Formula, Symmetry, Functional, Result
Hf3Si3N8, R3, PET-OMat-S (machine-learned potential), cell volume (hexagonal axes) 497.4 Å³; number of formula units Z 3
Pt6InSi, P4/mmm, HSE06, unit cell volume (Z = 1) 122.0 Å³
Pb2ZrNbO6, P4/mmm, SevenNet-0 (machine-learned potential), conventional cell volume 144.1 Å³; number of formula units Z 1
InSb3Te6, Pm, rev-vdW-DF2, unit cell volume (10 atoms) 323.0 Å³; volume per atom 32.30 Å³
TmPd2In, Fm-3m, r²SCAN, volume of the conventional unit cell 298.4 Å³; number of formula units Z 4; volume per atom 18.65 Å³
Cu3Sc2AlO6, P6_3/mcm, r²SCAN, unit cell volume 282.0 Å³; number of atoms in the cell 24
CdHgZnSe3, Cm, Stillinger-Weber (force field), cell volume 624.7 Å³; number of atoms in the cell 24
TaWCN, Pm, MACE-MPA-0 (machine-learned potential), cell volume V (8 atoms) 84.87 Å³; volume per atom 10.61 Å³